crystal  space group  experiment  method  bulk modulus [GPa]
Ba  Im-3m  bulk modulus = 10.3 GPa (bcc, 298 K, annealed)  MS2  8